Calculated properties

r2SCAN+rVV10 gives Co2 Fe5(0001) (R-3m) a surface energy γ of 3.2 J/m².
DFT (LDA) predicts that ordered NaCl0.8Br0.2(110) (C2/m) (15.1 Å slab) (remark: doubtful: it includes the strain energy of another functional's geometry) has a surface energy γ of 0.4 J/m².
DFT (r2SCAN) gives strontium zinc oxide(001) (Pnma) (terminated by O over SrZn) a surface energy γ of 1.2 J/m².
DFT (r2SCAN) predicts that Cu1 F6 V1(010) (P-1) has a surface energy γ of 0.2 J/m².
r2SCAN+rVV10 gives Pu1 Sb1 Te1(001) (P4/nmm) (terminated by Te over Pu) a surface energy γ of 0.5 J/m².
DFT (r2SCAN) predicts that the (101) surface of Ag2HgGeS4 (I-42m) (ending in half a plane of Hg over S) has a surface energy γ of 0.4 J/m².
DFT (r2SCAN) gives B1 Ca1 Pt2(10-11) (P6222) a surface energy γ of 1.4 J/m².
DFT (r2SCAN) predicts that the (10-12) surface of ErHgSn (P63mc) has a surface energy γ of 0.6 J/m².